r²SCAN run on copper hafnium sulfide (Cu2HfS3) [P21/m, no. 11] finished: Fröhlich polaron coupling constant for holes = 0.868, polaron binding energy Ep (holes) = 26 meV, hole polaron effective mass = 0.73 m₀, average LO phonon energy = 30 meV
r²SCAN run on BaTe3O8 [C2/c, no. 15] finished: Fröhlich polaron coupling constant for holes = 5.68, average LO phonon energy = 55 meV
r²SCAN run on Li3BN2 [P21/c, no. 14] finished: Fröhlich polaron coupling constant for holes = 4.41, polaron binding energy Ep (holes) = 321 meV, average LO phonon energy = 68 meV
r²SCAN run on ordered Ge0.4375Si0.5625 [Pm, no. 6] finished: Fröhlich polaron coupling constant for holes = 0.002, polaron binding energy Ep (holes) = 0.032 meV, hole polaron effective mass = 0.19 m₀, average LO phonon energy = 17 meV
r²SCAN run on magnesium boride (MgB7) [Imma, no. 74] finished: Fröhlich polaron coupling constant for holes = 2.20, polaron binding energy Ep (holes) = 45 meV, average LO phonon energy = 20 meV
r²SCAN+rVV10 and r²SCAN run on InAlP2Se8 [P222, no. 16] finished: Fröhlich polaron coupling constant for holes = 1.28, polaron binding energy Ep (holes) = 34 meV, hole polaron effective mass = 1.6 m₀, average LO phonon energy = 26 meV
r²SCAN+rVV10 and r²SCAN run on silver tantalum vanadium sulfide (Ag6TaVS8) [P-4m2, no. 115] finished: Fröhlich polaron coupling constant for holes = 0.287, polaron binding energy Ep (holes) = 10 meV, hole polaron effective mass = 0.81 m₀, average LO phonon energy = 36 meV
r²SCAN+rVV10 and r²SCAN run on barium thorium bromide (BaThBr6) [Pmma, no. 51] finished: Fröhlich polaron coupling constant for holes = 6.15, average LO phonon energy = 20 meV
r²SCAN run on Na6Pb3P4S16 [R3m, no. 160] finished: Fröhlich polaron coupling constant for holes = 4.00, polaron binding energy Ep (holes) = 100 meV
r²SCAN+rVV10 and r²SCAN run on strontium calcium telluride (SrCa5Te6) [C2/m, no. 12] finished: Fröhlich polaron coupling constant for holes = 1.29, polaron binding energy Ep (holes) = 35 meV, hole polaron effective mass = 0.71 m₀, average LO phonon energy = 26 meV
r²SCAN+rVV10 and r²SCAN run on gallium selenide (GaSe2) [P1, no. 1] finished: Fröhlich polaron coupling constant for holes = 1.12, polaron binding energy Ep (holes) = 27 meV, hole polaron effective mass = 1.8 m₀, average LO phonon energy = 24 meV
r²SCAN+rVV10 and r²SCAN run on bismuth indium tin selenide (Bi3InSn2Se8) [C2/m, no. 12] finished: Fröhlich polaron coupling constant for holes = 0.916, polaron binding energy Ep (holes) = 18 meV, hole polaron effective mass = 0.62 m₀, average LO phonon energy = 19 meV
r²SCAN run on La4Si2O7Se3 [I41/amd, no. 141] finished: Fröhlich polaron coupling constant for holes = 2.99, polaron binding energy Ep (holes) = 119 meV, hole polaron effective mass = 2.2 m₀, average LO phonon energy = 38 meV
r²SCAN+rVV10 and r²SCAN run on silver vanadium selenide (Ag3VSe4) [P-43m, no. 215] finished: Fröhlich polaron coupling constant for holes = 0.323, polaron binding energy Ep (holes) = 6.1 meV, hole polaron effective mass = 0.74 m₀, average LO phonon energy = 19 meV